First-principles data

| Formula | Symmetry | Method | Ce(III) 5d level depth below E_C (est.) [eV] |
|---|---|---|---|
| Sr2LaAlO5 | C2 | r2SCAN+U, at the ground state's structure | 0.69 |